Task: estimate the r²SCAN result for cubic HfNbV$_4$ (space group F-43m, No. 216).
Answer: volume of the conventional unit cell 374.4 Å³ and number of formula units Z 4

Task: estimate the HSE result for wurtzite-stannite Cu$_2$CdSiS$_4$.
Answer: conventional cell volume (Z = 2) 311.8 Å³

Q: What does r²SCAN give for GdCl (space group R-3m)?
A: The unit cell volume (hexagonal axes) is 354.0 Å³ and the number of formula units Z is 6.

Task: estimate the GGA-PBEsol result for Zn2AuAl (space group P4/mmm).
Answer: unit cell volume (4 atoms) 61.34 Å³ and volume per atom 15.34 Å³

Task: estimate the GGA-PBEsol result for cubic LiTaF$_6$ (space group Fm-3m, No. 225).
Answer: cell volume (Z = 4) 487.0 Å³

Q: What does r²SCAN give for cubic Laves phase ZrZn$_2$?
A: The unit-cell volume (Z = 8) is 397.7 Å³ and the volume per atom is 16.57 Å³.

Q: What does MEAM (force field) give for tetragonal Ti$_3$Pd$_4$ (space group I4/mmm, No. 139)?
A: The unit-cell volume (Z = 2) is 215.6 Å³ and the volume per atom is 15.40 Å³.

Task: estimate the EAM (force field) result for D022 TaAl$_3$.
Answer: volume of the unit cell 134.7 Å³ and number of atoms in the cell 8

Q: What does GGA-PBEsol give for rhombohedral Ga$_2$ScInN$_4$ (space group R-3m, No. 166)?
A: The unit cell volume (hexagonal axes) is 255.4 Å³ and the number of formula units Z is 3.

Task: estimate the r²SCAN result for rocksalt HfN (space group Fm-3m, No. 225).
Answer: cell volume V 92.24 Å³, number of formula units Z 4 and volume per atom 11.53 Å³

Q: What does GAM give for FeMoAl (space group P-3m1) (remark: not the ground state)?
A: The unit cell volume (Z = 2) is 84.06 Å³ and the volume per atom is 14.01 Å³.

Q: What does r²SCAN give for tetragonal ZrTaC$_2$ (space group P4/mmm, No. 123)?
A: The cell volume V is 47.88 Å³, the number of formula units Z is 1 and the volume per atom is 11.97 Å³.